DFT results

PBEsol predicts that Ta3Pt3Cu4 (P3m1) has a volume of the unit cell of 146.8 Å³ and a number of atoms in the cell of 10.
PBEsol gives intermetallic AgCo3Al4 (P4/mmm) a volume of the unit cell of 99.37 Å³ and a number of atoms in the cell of 8.
PET-OMAD-S (machine-learned potential) predicts that InBGa4Al6Sb12 (Cm) has a volume of the unit cell of 1352 Å³ and a number of atoms in the cell of 48.
PET-OMat-S (machine-learned potential) predicts that intermetallic Co2AlCu (P4mm) has a volume of the unit cell of 47.15 Å³ and a number of atoms in the cell of 4.
r2SCAN predicts that SiAs4O12 (P21/c) has a volume of the unit cell of 341.4 Å³ and a number of atoms in the cell of 34.
BEEF-vdW predicts that double perovskite Cs2TlAgBr6 has a volume of the unit cell of 1508 Å³, a number of atoms in the cell of 40 and a volume per atom of 37.71 Å³.
BEEF-vdW predicts that the calcium lanthanum oxide CaLa2O4 (Fd-3m) has a volume of the unit cell (Z = 8) of 1069 Å³.
r²SCAN+rVV10 gives Ti3NbMn4 (C2/m) a volume of the unit cell (Z = 4) of 422.2 Å³.
SevenNet-0 (machine-learned potential) gives the mercury tin arsenide HgSnAs2 (Fdd2) a volume of the unit cell of 962.6 Å³ and a number of formula units Z of 8.
rev-vdW-DF2 gives Ge2InSbTe5 (R3m) a volume of the unit cell (hexagonal axes) of 814.8 Å³ and a number of atoms in the cell of 27.
r²SCAN+U predicts that the rubidium strontium manganese oxide RbSrMnO4 (P2_12_12_1) has a volume of the unit cell (28 atoms) of 439.6 Å³.
LDA predicts that the yttrium aluminum silicide YAlSi (I4_1md) has a volume of the unit cell of 231.8 Å³ and a number of atoms in the cell of 12.